DFT results

crystal & symmetry & case & method & result \\
\hline
U$_2$NiGa$_6$ & Fm$\bar{3}$m & - & r2SCAN meta-GGA & computed band gap 0.0 eV \\
rutile-type IrO$_2$ & - & (001) surface plane, 9.5 Å thin film & DFT (PBE) & surface energy 2.5 J/m² \\
ScInN$_2$ & R$\bar{3}$m & - & HSE06 hybrid DFT & computed band gap 3.1 eV \\
Ag & Fm-3m & -3% biaxial strain in the (001) plane, other dimensions held & SCC-DFTB (tight binding) & density of states within about 0.2 eV of the Fermi level 0.320 states/eV per atom; mean Fermi velocity 12.02 10⁵ m/s; energy relative to the unstrained cell 24.05 meV/atom; mean in-plane stress, positive in tension -7.132 GPa \\